Simulation summary

formula; space group; method; result
Cu3AuPd6; C2; EAM (force field); "conventional cell volume 284.4 Å³; number of formula units Z 2; volume per atom 14.22 Å³"
4H-SnS2; P63mc; PBE+D3(BJ); "conventional cell volume 135.5 Å³; number of atoms in the cell 6"
Te2SbAsI2; Pm; LDA; "conventional cell volume (Z = 1) 198.8 Å³; volume per atom 33.14 Å³"
monoclinic Ge2TeSSe2; P21; PET-MAD-S 1.6+D3(BJ) (machine-learned potential); "conventional cell volume 340.4 Å³; number of formula units Z 2"
orthorhombic AgK2Sb; Cmcm; HSE06; "conventional cell volume (16 atoms) 559.2 Å³; volume per atom 34.95 Å³"
tetragonal W5TiSi4; P4/mmm; r2SCAN; "conventional cell volume 144.5 Å³; number of atoms in the cell 10"
tetragonal GaAuBaSe3; P4cc; r2SCAN; "conventional cell volume 1315 Å³; number of atoms in the cell 48; volume per atom 27.40 Å³"
cubic Al4Ag3Ni5Ti4; P-43m; SevenNet-0 (machine-learned potential); "conventional cell volume 228.0 Å³; number of formula units Z 1"